DFT results

La-Cu-Ga compound LaCu9Ga2 (I41/amd) / DFT-r2SCAN / plasma energy ħω_p (r2SCAN): 4.30 eV / r2SCAN resistivity of a square wire of width 8 nm at 300 K: 41.7 micro-ohm cm / ρ_ph(77 K) from Ziman's formula with r2SCAN: 5.72 micro-ohm cm / r2SCAN Drude scattering time τ at 300 K: 8.6 fs / r2SCAN phonon-limited TCR at 300 K: 0.351 % per K / resistivity anisotropy ρ_max/ρ_min (r2SCAN): 1.20
dysprosium nickel copper silicide DyNiCuSi2 (P4/nmm) / DFT-r2SCAN / plasma energy ħω_p (r2SCAN): 5.33 eV / r2SCAN resistivity of a square wire of width 8 nm at 300 K: 20.7 micro-ohm cm / ρ_ph(77 K) from Ziman's formula with r2SCAN: 1.44 micro-ohm cm / r2SCAN Drude scattering time τ at 300 K: 15.4 fs / r2SCAN phonon-limited TCR at 300 K: 0.385 % per K / resistivity anisotropy ρ_max/ρ_min (r2SCAN): 2.76
Ba-Zn compound BaZn (Pnma) / DFT-r2SCAN / plasma energy ħω_p (r2SCAN): 2.59 eV / r2SCAN resistivity of a square wire of width 8 nm at 300 K: 101.8 micro-ohm cm / ρ_ph(77 K) from Ziman's formula with r2SCAN: 28.53 micro-ohm cm / r2SCAN Drude scattering time τ at 300 K: 5.9 fs / r2SCAN phonon-limited TCR at 300 K: 0.339 % per K / resistivity anisotropy ρ_max/ρ_min (r2SCAN): 2.18
tantalum germanide TaGe (P213) / the bands' velocities (r2SCAN, with PBEsol's spin-orbit correction) / plasma energy ħω_p (r2SCAN): 4.12 eV